First-principles data

Compound & Symmetry & Theory & Remark & Result \\
\hline
NiMnV2O7 & C2, monoclinic & DFT-PBEsol & - & unit cell volume 256.7 Å³; number of atoms in the cell 22 \\
As2Ir2O7 & Fd-3m, cubic & MS1 & - & unit cell volume 978.6 Å³; number of formula units Z 8; volume per atom 11.12 Å³ \\
rock-salt RbBr & Fm-3m, cubic & SCAN & - & unit cell volume (Z = 4) 327.2 Å³ \\
Ba2CaTaSe6 & C2/m & DFT-PBEsol & - & unit cell volume (Z = 2) 558.3 Å³ \\
RbTi2CP & P4mm & DFT-PBEsol & - & unit cell volume (5 atoms) 112.9 Å³; volume per atom 22.58 Å³ \\
RuNi & P-3m1, trigonal & DFT-PBEsol & - & unit cell volume 48.34 Å³; number of formula units Z 2; volume per atom 12.09 Å³ \\
PbCu2TeO6 & P1, triclinic & DFT-r2SCAN & - & unit cell volume 132.9 Å³; number of atoms in the cell 10 \\
La3InGa & Fmmm & DFT-r2SCAN & - & unit cell volume 1216 Å³; number of formula units Z 8 \\
LiRbHgTe & F-43m, cubic & SCAN & - & unit cell volume 513.3 Å³; number of formula units Z 4; volume per atom 32.08 Å³ \\
ordered In0.25Ga0.75Se & Cm, monoclinic & rev-vdW-DF2 & - & unit cell volume 418.8 Å³; number of atoms in the cell 16 \\
hcp Al & - & DFT-PBE & - & unit cell volume (2 atoms) 33.02 Å³ \\
Ag2Ga2S3Te & C2, monoclinic & revPBE0 & - & unit cell volume (16 atoms) 389.3 Å³ \\
ZrN2O6F2 & P-3m1 & vdW-DF3-opt2 & - & unit cell volume (11 atoms) 130.5 Å³ \\
Ag4Mo5O17 & P-1 & DFT-r2SCAN & - & unit cell volume 720.2 Å³; number of formula units Z 2 \\
SeOF2 & P21/m & HSE06+D3 & doubtful: two programs disagree under rev-vdW-DF2 & unit cell volume (Z = 2) 136.9 Å³; volume per atom 17.11 Å³ \\
UO2F2 & R-3m, rhombohedral & rVV10 & - & unit cell volume (hexagonal axes) 233.6 Å³; number of formula units Z 3 \\